Formula, Symmetry, Theory, R2SCAN gap without the coupling [eV]
triclinic C20H18N2O6, P-1, r2SCAN, 0.27
triclinic C13H13F2IN2, P-1, r2SCAN, 3.40
monoclinic Cl7CsPb3, C2/m, r2SCAN, 3.51
monoclinic C9H6O3W, P21/m, r2SCAN, 2.90
gamma0-lithium zinc silicate, -, r2SCAN, 4.58
orthorhombic AuMgRbS2, Cmme, r2SCAN, 2.50
orthorhombic H4SiTe, Amm2, r2SCAN, 2.70
monoclinic GeI2Sr4Te, P2/m, r2SCAN, 0.30